CHGNet 0.3.0 (machine-learned potential) predicts that fluorite-type Sn2Pt [Fm-3m] has a unit cell volume (12 atoms) of 276.8 Å³.

optB86b-vdW predicts that BiTi2NCl2 [P-3m1] has a unit cell volume of 114.5 Å³ and a number of formula units Z of 1.

r²SCAN+rVV10 gives In2ScS4 [C2/m] a unit cell volume of 635.6 Å³ and a number of formula units Z of 4.

BEEF-vdW predicts that NiCuCoMn [Pmmm] (remark: doubtful) has a unit cell volume (Z = 1) of 47.74 Å³ and a volume per atom of 11.93 Å³.

AM05 gives AlHf4C2Te [P-6m2] a unit-cell volume of 132.6 Å³ and a number of formula units Z of 1.

OFR2 gives AlMoNb4 [P4/mmm] a unit cell volume of 101.2 Å³ and a number of atoms in the cell of 6.

r2SCAN predicts that ScY2Si2 [P4/mbm] has a cell volume V of 223.1 Å³ and a number of formula units Z of 2.

GFN1-xTB (tight binding) predicts that luzonite-type Ga3InN4 has a cell volume V of 110.5 Å³ and a number of atoms in the cell of 8.

PBEsol gives Rh2PdZn3 [P4/mmm] a cell volume (6 atoms) of 79.68 Å³ and a volume per atom of 13.28 Å³.

MACE-MPA-0 (machine-learned potential) gives Sn8CuAu [C222] a unit-cell volume (Z = 2) of 508.5 Å³.

HSE06 gives In2O [Fd-3m] a unit cell volume of 1441 Å³, a number of formula units Z of 8 and a volume per atom of 60.03 Å³.

PBEsol gives ZnKP [P-6m2] a unit cell volume (3 atoms) of 71.51 Å³.

r2SCAN predicts that Al3InN4 [P-43m] has a cell volume V of 92.54 Å³, a number of formula units Z of 1 and a volume per atom of 11.57 Å³.

PBE gives ScTe [Cmcm] a cell volume of 244.0 Å³ and a number of formula units Z of 4.

r2SCAN gives Y4As2Se3 [P-6m2] a unit cell volume (Z = 1) of 250.3 Å³ and a volume per atom of 27.81 Å³.

PBEsol predicts that cubic perovskite BiAlO3 has a unit-cell volume of 52.88 Å³ and a number of formula units Z of 1.